With MACE-MPA-0 (machine-learned potential), we obtain for Ta4W (#166) a softest optical mode frequency at q = 0 (negative if unstable) of 115.0 cm^-1.

With PET-OMAD-S (machine-learned potential), we obtain for SnPb5Si2 (I-4) a softest optical mode frequency at q = 0 (negative if unstable) of 24.80 cm^-1.

Calculations on NaHgSbSe4 (#82) (constrained to the NaHgSbS4 lattice) with HSE12s yield a softest optical mode frequency at q = 0 (negative if unstable) of 30.04 cm^-1.

With MEAM (force field), we obtain for MoPt (Pmma) (-1% uniaxial strain along [001]) a softest optical mode frequency at q = 0 (negative if unstable) of 84.07 cm^-1.